Calculated properties

r2SCAN+U gives Ni2FeNbO6 [R3] a bulk modulus K of 192 GPa.

DFT-r2SCAN gives Ba2Cd3In [Cm] an absorption cross section per unit volume of a small sphere in water from 400 to 700 nm of 21 μm²/μm³ and an absorption cross section per unit volume of a small sphere in water from 700 to 1350 nm of 5.9 μm²/μm³.

DFT-r2SCAN gives GaY2Zn7 [#115] an yttrium 4d density of states at the Fermi energy per eV per yttrium atom of 1.21, a zinc 3d density of states at the Fermi energy per eV per zinc atom of 0.013, a gallium 4s density of states at the Fermi energy per eV per gallium atom of 0.030 and a gallium 4p density of states at the Fermi energy per eV per gallium atom of 0.33.

r2SCAN+rVV10 gives AsBaBiNi [#129] a computed band gap with SOC of 0.00 eV.

DFT-r2SCAN predicts that AuBa2In2 [#38] has an ε_2^inter(0.5 eV) of 52, an ε_2^inter(0.75 eV) of 50, an ε_2^inter(1 eV) of 34, an ε_2^inter(1.25 eV) of 18, an ε_2^inter(1.5 eV) of 13 and an ε_2^inter(2 eV) of 11.

DFT-r2SCAN gives the (10-10) face of BaCa2MgO8Si2 [#147] (terminated by a half layer of BaMg over O) an E_surf of 1.25 J/m^2.

r2SCAN+rVV10 predicts that a CoSi2(110)/Ga7Te10(01-12) stack has a shortest interatomic distance across the interface of 2.27 Å and a dipole-induced potential shift at the interface of -0.0130 eV.

DFT-HSE06 gives HfMoN2 [#194] a largest local moment of 0.66 μ_B and a J_s of 0.27 T.

r2SCAN+U gives Ca2O8Ta2V [#15] an average Bader charge of Ca of 1.58 e, an average Bader charge of Ta of 2.94 e, an average Bader charge of V of 1.60 e and an average Bader charge of O of -1.33 e.

DFT-r2SCAN predicts that the (010) surface of K2GdBr5 [Pnma] has an E_surf of 0.21 J/m^2.

DFT-r2SCAN predicts that GeZr2 [#140] has a ρ of 7.047 g cm⁻³, an average nearest-neighbour interatomic distance of 2.807 Å, a length of lattice vector a of 6.668 Å, a c lattice constant of 5.408 Å and a Zr-site bond length averaged over the 15 nearest neighbours of 3.249 Å.

DFT-r2SCAN predicts that CoGeMnTi [#216] has a mean on-site interatomic force constant (IFC) for Ti of 217 N/m, a mean on-site interatomic force constant (IFC) for Mn of 234 N/m, a mean on-site interatomic force constant (IFC) for Co of 189 N/m and a mean on-site interatomic force constant (IFC) for Ge of 191 N/m.

r2SCAN+SOC gives valence-band holes in SSeSn3Te [#11] (remark: The undoped crystal's own electrons and holes change the coefficient by 10 μV/K or more up to 10¹⁹ per cm³ at 600 K and up to 10¹⁹ at 900 K, and the second set's often at heavier doping and lower temperature too. Those values, of which some even have their sign reversed, hang on the gap, and on giving electrons and holes the same relaxation time. r2SCAN usually makes a gap too narrow. HSE06 gives these bands a gap of 0.54 eV) a Seebeck coefficient at 300 K and a carrier concentration of 1e+18 cm⁻³ of 449 μV K⁻¹, a Seebeck coefficient at 300 K and a carrier concentration of 1e+19 cm⁻³ of 260 μV K⁻¹, a Seebeck coefficient at 300 K and a carrier concentration of 1e+20 cm⁻³ of 108 μV K⁻¹ and a Seebeck coefficient at 300 K and a carrier concentration of 1e+21 cm⁻³ of 32 μV K⁻¹.

r2SCAN+rVV10 predicts that Bi2CaO4 [#12] has a magnitude of e²qQ/h at the Bi site of 562 MHz and a frequency of the uppermost Bi NQR line of 92.9 MHz.

r2SCAN+rVV10 gives Ba3ThSe7 [Imm2] (at 600 K) a phonon frequency below which 50% of the heat is carried for a grain size of 100 nm of 38 cm⁻¹ and a phonon frequency below which 90% of the heat is carried for a grain size of 100 nm of 86 cm⁻¹.

DFT-r2SCAN gives ScSnNbO6 [P42nm] a mean LO phonon frequency ω_LO of 84 meV.